Calculations on Ba2BiO11V3 (P21/c) with r2SCAN meta-GGA yield an electron DOS effective mass of 7.6 m₀, a conduction-band effective DOS at 300 K of 5.3e+20 per cm³, a CB1–CB2 separation of 0.00 eV, a hole effective mass mh* of 9.9 m₀, a valence-band density-of-states effective mass of 9.1 m₀ and an effective density of states in the valence band at 300 K of 6.8e+20 per cm³.
Calculations on LiUO2(AsO4)·4H2O (P4/n) with r²SCAN+rVV10 yield an electron DOS effective mass of 41 m₀, a conduction-band effective DOS at 300 K of 6.6e+21 per cm³, a CB1–CB2 separation of 0.00 eV, a hole effective mass mh* of 27 m₀, a mh* (∥ layers) of 27 m₀ and a valence-band density-of-states effective mass of 16 m₀.
Calculations on C28H36S2 (P-1) with r²SCAN+rVV10 yield an electron DOS effective mass of 3.6 m₀, a conduction-band effective DOS at 300 K of 1.7e+20 per cm³, a CB1–CB2 separation of 0.68 eV, a hole effective mass mh* of 5.7 m₀, a valence-band density-of-states effective mass of 5.1 m₀ and an effective density of states in the valence band at 300 K of 2.8e+20 per cm³.
With r2SCAN meta-GGA, we obtain for BiGaO3 (P4mm) an electron DOS effective mass of 0.37 m₀, a conduction-band effective DOS at 300 K of 5.7e+18 per cm³, a CB1–CB2 separation of 2.78 eV, a hole effective mass mh* of 0.78 m₀, a valence-band density-of-states effective mass of 1.6 m₀ and an effective density of states in the valence band at 300 K of 5.3e+19 per cm³.
Calculations on Br5MoORb2 (I4mm) with r²SCAN+U+rVV10 yield an electron DOS effective mass of 5.3 m₀, a conduction-band effective DOS at 300 K of 3e+20 per cm³, an energy offset of the next same-spin conduction band of 0.00 eV, a hole effective mass mh* of 1.3 m₀, a valence-band density-of-states effective mass of 3.4 m₀ and an effective density of states in the valence band at 300 K of 1.6e+20 per cm³.
With r2SCAN meta-GGA, we obtain for Al2HgO4 (I-4) an electron DOS effective mass of 0.39 m₀, a conduction-band effective DOS at 300 K of 6.1e+18 per cm³, a hole effective mass mh* of 3.6 m₀, a valence-band density-of-states effective mass of 12 m₀, an effective density of states in the valence band at 300 K of 1e+21 per cm³ and an energy separation ΔE to the next valence band of 0.33 eV.
With r2SCAN meta-GGA, we obtain for Ca2F9HgTl3 (P-3m1) an electron DOS effective mass of 2.1 m₀, a conduction-band effective DOS at 300 K of 7.7e+19 per cm³, a CB1–CB2 separation of 1.11 eV, a hole effective mass mh* of 14 m₀, a valence-band density-of-states effective mass of 22 m₀ and an effective density of states in the valence band at 300 K of 2.7e+21 per cm³.
Calculations on BaC4Co3O12 (R3) with r²SCAN+U yield an electron DOS effective mass of 18 m₀, a conduction-band effective DOS at 300 K of 2e+21 per cm³, an energy offset of the next same-spin conduction band of 0.01 eV, a hole effective mass mh* of 7.0 m₀, a valence-band density-of-states effective mass of 5.9 m₀ and an effective density of states in the valence band at 300 K of 3.6e+20 per cm³.